DFT results

Formula	Space group	Method	Bulk modulus [GPa]	measured
InGa₂B₂P₅	R3m	MACE-MPA-0 (machine-learned potential)	84	-
CaMg₄Ge₂	P4₂/mnm	r2SCAN	50	-
CaY₂Pd₂	P4/mbm	r2SCAN	67	-
Ca₂PtIrO₆	C2/m	r2SCAN	175	-
tetragonal Fe₃B	I4̄	r2SCAN	194	-
CaSi(BO3)2	R-3	r2SCAN	154	-
Ti₄PdAl	P4/mmm	r2SCAN	135	-
Ti₃NbSiC₂	Cmcm	PBEsol	207	-
NaAg₃TiSe₄	P4̄3m	PBEsol	36	-
Ho₂Pt	Pnma	r2SCAN	78	-
Rb₂KInI₃Br	Pm	PET-OMat-S (machine-learned potential)	10	-
Sn6As2Te3Se	C2/m	r2SCAN+rVV10	56	-
Pd₈Ge	I4/mmm	PBEsol	199	-
MnPd₃Ge₂	Pnma	r2SCAN	141	-
SrCu₂Se₂	Pnma	r2SCAN	67	-
SrAuZnGa	R3m	MACE-MPA-0 (machine-learned potential)	46	-
TaRu₃	P6₃/mmc	r2SCAN	296	-
Mg₃Ru₂Ag	P4/mmm	PBEsol	91	-
V₃Ru₂Pt₃	Immm	r2SCAN	234	-
CuGeON	Pmc2₁	r2SCAN	79	-
Zr₅P₂Te₄	R3̄m	r2SCAN+rVV10	62	-
ScTa2Ir9	P4/mmm	r2SCAN	316	-
GaVO4	I-4	GAM	10	-
La4AsSe3	Cmmm	r2SCAN+rVV10	74	-
CuInS₂	Aem2	MACE-MPA-0 (machine-learned potential)	59	CuInS2 (chalcopyrite, I-42d): bulk modulus 71.1 GPa
TaOs2	I41/amd	r2SCAN	330	-
Mn₂Ni₄Zn₂C	I4/mmm	r2SCAN	165	-
orthorhombic CsCaI₃	-	r2SCAN+rVV10	18	-
AgHg₂AlTe₄	I4̄2m	r2SCAN	43	-
Ti4Ir7Ge6	Im-3m	r2SCAN	220	-
Cs₂Sb₄O₁₁	C2/m	r2SCAN	89	-
dolomite CaMg(CO₃)₂	R3̄	BLYP	84	bulk modulus 94.9 GPa (dolomite)